First-principles data

At the r2SCAN meta-GGA level, TaKRb2Se4 (No. 121) shows a r²SCAN bandgap excluding SOC of 2.37 eV.
According to r2SCAN meta-GGA, CuNiZrSi2 (No. 119) has a K_0 of 171 GPa.
At the r2SCAN meta-GGA level, GaZnAu3 (No. 11) shows a calculated VBM–CBM gap of 0.00 eV.
According to r2SCAN+rVV10, the In (101)–V-terminated cubic perovskite-type SrVO3 (001) interface has a work of interfacial separation per unit area of 0.85 J/m², a work of adhesion (capped at twice the metal surface energy) of 0.85 J/m², a Young's contact angle of 49 ° and an interfacial separation of 2.49 angstrom.
At the r2SCAN shifted to the HSE06 gap level, LuCOB (Ca4LuO(BO3)3) (No. 8) shows a direct absorption onset at α = 1 μm⁻¹ of 6.72 eV, a calculated blueshift of the absorption onset from the bandgap of 0.48 eV, a direct absorption onset at α = 10 μm⁻¹ of 7.61 eV, a direct-transition absorption coefficient α(589 nm) of 0.00 per μm and a photovoltaic efficiency limit of a 0.5 μm film from direct optical transitions of 0.0 %.
According to r2SCAN meta-GGA, ordered Ga0.25Al0.75 (No. 47) has a C11 of 123 GPa, a C12 of 70.2 GPa, a C13 of 56.4 GPa, a C22 of 106 GPa, a C23 of 72.8 GPa and a C33 of 121 GPa.
According to r2SCAN meta-GGA, Na3MnAs2 (Ibam) has a C11 of 21.0 GPa, a C12 of 24.8 GPa, a C13 of 11.8 GPa, a C22 of 46.7 GPa, a C23 of 22.4 GPa and a C33 of 48.5 GPa.
At the HSE06 hybrid DFT level, a defect pair of a zinc-on-gallium antisite and a vacant indium site in indium gallium zinc oxide (InGaZnO4) (No. 10) (chemically ordered alloy) (remark: Zn_Ga–v_In(-4) can rearrange into a lower defect; Zn_Ga–v_In(-4) may not be converged; Zn_Ga–v_In can rearrange into a lower defect) shows a total magnetisation (charge state -4) of 0 Bohr magnetons.
At the r2SCAN meta-GGA level, SrYPt2As2 (P63/mmc) shows an EFG V_zz (As) of -11.1 ×10²¹ V/m², an asymmetry parameter of the electric field gradient at As of 0.00, a magnitude of the As quadrupole coupling constant of 83.8 MHz and a max. NQR freq. (As) of 41.9 MHz.
According to r2SCAN+rVV10, palladium(II) selenite (PdSeO3) (No. 12) (300 K) has a frequency at 50% cumulative lattice thermal conductivity of 50 1/cm and a frequency at 90% cumulative lattice thermal conductivity of 207 1/cm.
At the SCAN+rVV10 level, GaAg4Y (No. 216) shows a cell volume per atom of 18.9 Å³/atom.
According to r2SCAN+rVV10, Bi2Ca2Ba (No. 164) has a formation energy from the elements of -1.13 eV atom⁻¹.
According to r2SCAN+SOC, electrons in Ir5Sc2SiB2 (No. 127) (remark: The undoped crystal's own electrons and holes change the coefficient by 10 μV/K or more up to 10²¹ per cm³ at 300 K, up to 10²¹ at 600 K and up to 10²¹ at 900 K, and the second set's often at heavier doping and lower temperature too. Those values hang on the overlap, and on giving electrons and holes the same relaxation time. r2SCAN can close a real gap. HSE06 gives these bands no gap) has a 300 K Seebeck coefficient when doped to 1e+18 carriers per cubic centimeter of -20 uV/K, a 300 K Seebeck coefficient when doped to 1e+19 carriers per cubic centimeter of -20 uV/K, a 300 K Seebeck coefficient when doped to 1e+20 carriers per cubic centimeter of -19 uV/K and a 300 K Seebeck coefficient when doped to 1e+21 carriers per cubic centimeter of -13 uV/K.
At the r2SCAN meta-GGA level, La2Dy3Pt4 (P21/c) (remark: 4f moments left out) shows a magnetization M of 0.00 μ_B/atom.
At the r2SCAN meta-GGA level, double perovskite strontium yttrium niobate shows an electron Fröhlich coupling constant of 2.79, an electron polaron binding energy E_p of 208 meV and an averaged LO-phonon energy E_LO of 72 meV.
According to DFT-LDA, the Zr2Mn2CGe2 (100) surface (No. 139) (thickness t = 9.5 Å) has a calculated VBM–CBM gap of 0.00 eV.
At the r2SCAN meta-GGA level, PZT 75/25 (Pb4Zr3TiO12) (No. 1) shows a Ti 3d orbital occupancy per atom of 1.9, an occupied Ti 3d band center relative to the valence band maximum of -3.18 eV, an O 2p orbital occupancy per atom of 4.9 and an occupied O 2p band center relative to the valence band maximum of -2.29 eV.
At the HSE06+SOC level, Bi2PdFeZr2 (No. 122) shows an intrinsic electron or hole concentration at 600 K of 1.5e+16 cm⁻³ and an intrinsic electron or hole concentration at 900 K of 7.8e+17 cm⁻³.
According to HSE06 hybrid DFT, AuCsSe2S (No. 15) has a calculated VBM–CBM gap of 2.09 eV.
According to r2SCAN meta-GGA, BaAu2As2 (P21/m) has an average net Bader charge per Ba atom of 1.37 e, an average net Bader charge per Au atom of -0.44 e and an average net Bader charge per As atom of -0.24 e.
At the r2SCAN meta-GGA level, InAu4Mg2La (No. 166) shows a N_5d(E_F) of La in states/(eV·La atom) of 1.11, a N_4f(E_F) of La in states/(eV·La atom) of 0.087, a N_5d(E_F) of Au in states/(eV·Au atom) of 0.070, a N_5s(E_F) of In in states/(eV·In atom) of 0.092 and a N_5p(E_F) of In in states/(eV·In atom) of 0.64.
According to r2SCAN meta-GGA, Cs2NpO10S2 (No. 14) has a hole effective mass along the b axis of 44 m_e.
At the r2SCAN meta-GGA level, LuNaO2 (No. 194) (+1% uniaxial strain parallel to [1-100]) (remark: without LO-TO splitting) shows a highest-frequency Γ mode without LO–TO splitting of 516 1/cm.
According to LAK, LaNi2AsN (Cmcm) has a near-Fermi-level density of states (DOS, window half-width ≈ 0.2 eV) of 0.646 states/eV per atom.